First-principles data

[r2SCAN+rVV10] rhombohedral Se8TaV3 (space group R-3m): plasma frequency = 1.55 eV, rms Fermi velocity = 2.31 ×10⁵ m/s, resistivity times mean free path = 52.1 ×10⁻¹⁶ Ω m², lowest plasma frequency = 0.60 eV, highest plasma frequency = 1.85 eV, resistivity times mean free path along best axis = 37.4 ×10⁻¹⁶ Ω m²
[MVS] trigonal K3O9SbTa2 (space group P-3m1) (remark: doubtful): hole mass (harmonic mean over directions) = 1.351 m_e
[r²SCAN] Mg2AlSn (space group P21/m): unscreened plasma energy of free electrons = 4.74 eV, least unscreened plasma energy over polarisations = 3.43 eV, lowest plasmon = 13.00 eV, sunlight absorbed by an opaque piece = 39 %, daylight through a 10 nm film = 8 %, width of hyperbolic range = 0.00 eV
[r²SCAN] monoclinic Mn2RhSe4 (space group C2/m): log moment slope with log volume = 0.46, hydrostatic bulk modulus = 74.7 GPa
[r²SCAN] tetragonal Ni4P3Y (space group P4/mmm): wavelength (dip in reflectance) = 440 nm, reflectance (dip in reflectance) = 39 %
[r²SCAN] tetragonal Au3Cu12Zn (space group P4/mmm): volume = 12.8 Å³/atom
[r²SCAN] triclinic IrPdPt3 (space group P-1): states at the Fermi level per eV per atom of its element (Ir 5d) = 1.97, states at the Fermi level per eV per atom of its element (Pd 4d) = 1.22, states at the Fermi level per eV per atom of its element (Pt 5d) = 1.37
[HSE] Ba5OS4 (space group I4): theoretical band gap = 3.25 eV
[r²SCAN] rhombohedral Cs3La3O8Pu (space group R-3m): theoretical least direct gap = 1.27 eV
[r²SCAN] rhombohedral Ba2O9Ru3Sr (space group R-3m), at a pressure of 1.5 GPa: density of states within about 0.4 eV of the Fermi level = 0.583 states/eV per atom
[r²SCAN] tetragonal NpO6Y2 (space group P42/mnm), recoil-free γ-ray resonance absorption by neptunium-237: isomer shift against NpAl2 (Np) = -61 mm/s
[r2SCAN+rVV10] monoclinic S3Ta (space group C2/m): plasma frequency = 2.04 eV, rms Fermi velocity = 5.58 ×10⁵ m/s, resistivity times mean free path = 66.2 ×10⁻¹⁶ Ω m², lowest plasma frequency = 0.35 eV, highest plasma frequency = 3.43 eV, resistivity times mean free path along best axis = 23.3 ×10⁻¹⁶ Ω m²
[GGA-PBEsol] tetragonal GdSc4 (space group I4/mmm) (remark: not the ground state): lowest optical phonon at the zone centre (negative if imaginary) = 66.85 cm⁻¹
[r2SCAN+U] monoclinic Ba3MoNaO6 (space group C2/c): energy above hull = 0.0 meV/atom, density = 5.79 g/cm³
[r2SCAN, from the optical spectrum] cubic Mo12NiSi3 (space group Fm-3): plasma energy of the free electrons = 3.18 eV
[r2SCAN with HSE06 band edges] ZnTi(BO3)2 (space group P21/c), Nb on Ti's site (remark: further charges may be stable): zero phonon line (hole capture at charge 0) = 3.35 eV, relaxation energy (hole capture at charge 0) = 0.83 eV, mean phonon energy (hole capture at charge 0) = 100 meV, lower bound on the Huang Rhys factor (hole capture at charge 0) = 8.3, emission peak if radiative (hole capture at charge 0) = 2.52 eV
[HSE] tetragonal Ni3Pt4Ru (space group I4/mmm): net magnetic moment = 0.99 μB/atom
[r²SCAN] monoclinic K2S5Ti2 (space group C2/c): electrons per atom (filled shells, K 3p) = 6.0, band centre from the valence band top (filled shells, K 3p) = -12.78 eV, electrons per atom (filled shells, Ti 3d) = 2.6, electrons per atom (filled shells, S 3p) = 4.8, band centre from the valence band top (filled shells, S 3p) = -1.83 eV
[BEEF-vdW] cubic CoMgV2 (space group F-43m): formation energy = 0.22 eV/atom
[r2SCAN+SOC] tetragonal MnPt3Si4Sr2 (space group P-4m2): magnetic anisotropy constant = 1.47 MJ/m³, magnetic anisotropy energy = 1.7 meV per magnetic atom, magnetic anisotropy field = 17 T, magnetic hardness parameter = 6.19, bound on the energy product = 10 kJ/m³, spin magnetisation = 0.22 T
[r2SCAN+rVV10] rhombohedral AlBiSe2 (space group R-3m): spin polarisation of the current, negative for the minority spin = 0.00 %, root-mean-square Fermi velocity = 12.62 10⁵ m/s, lowest plasma frequency of any direction = 0.71 eV, resistivity times mean free path = 29.6 10⁻¹⁶ Ω m², resistivity times mean free path, along the best axis = 19.9 10⁻¹⁶ Ω m², plasma frequency along a = 5.60 eV
[r²SCAN] WCo7 (space group Fm-3m) (remark: metallic, and in good metals electrons carry most of the heat): bulk over shear modulus = 2.69, transverse sound speed = 2.82 km/s, mean sound speed = 3.16 km/s, Debye temperature = 421 K, minimum lattice thermal conductivity = 1.3 W/(m K)
[PET-OMat-S (machine-learned potential)] (11-20) rhombohedral HgInPSe surface (space group R3m), d_slab = 6.3 Å: surface energy = 0.36 J/m2
[r2SCAN+U] MgMnO4Si olivine: elastic constant (C44) = 69.7 GPa, elastic constant (C55) = 61.9 GPa, elastic constant (C66) = 45.8 GPa